First-principles data

Mo4Ga3Al17 (P321) (spin-orbit: if heavy) was studied in phonons alone in r2SCAN, at 300 K, where its phonon-limited resistivity at 300 K equals 13.54 μΩ cm and its mean free path of electrons at 300 K in r2SCAN, with any correction for spin-orbit coupling equals 19.1 nm.

L10 iron palladium was studied in phonons alone in PBEsol, with the spins held in order, at 300 K, where its phonon-limited resistivity at 300 K equals 2.29 μΩ cm and its phonon-limited mean free path of electrons at 300 K equals 71.3 nm.

Co3Ge2Si (P-6, no. 174) (spin-orbit: if heavy) was studied in phonons alone in r2SCAN, at 300 K, where its phonon-limited resistivity at 300 K equals 7.12 μΩ cm and its mean free path of electrons at 300 K in r2SCAN, with any correction for spin-orbit coupling equals 15.9 nm.

Zr5Al2SiN (C2/m, no. 12) (spin-orbit: if heavy) was studied in phonons alone in r2SCAN, at 300 K, where its phonon-limited resistivity at 300 K equals 148.88 μΩ cm and its mean free path of electrons at 300 K equals 2.0 nm.

Within the Boltzmann equation for a metal (on r2SCAN's electron-phonon coupling, with PBEsol's spin-orbit correction), Lu3HfN4 (Cmmm, no. 65) (spin-orbit: if heavy) is found to have a phonon-limited resistivity at 300 K of 12.58 μΩ cm, a phonon-limited resistivity at 300 K along the best direction in r2SCAN, with any correction for spin-orbit coupling of 12.46 μΩ cm, a ratio of the highest to the lowest resistivity by direction in r2SCAN, with any correction for spin-orbit coupling of 1.02, a mean free path of electrons at 300 K in r2SCAN, with any correction for spin-orbit coupling of 15.0 nm, a Drude lifetime of the electrons at 300 K in r2SCAN, with any correction for spin-orbit coupling of 14.5 fs and a resistivity at 300 K of a square wire 8 nm wide in r2SCAN, with any correction for spin-orbit coupling of 28.8 μΩ cm.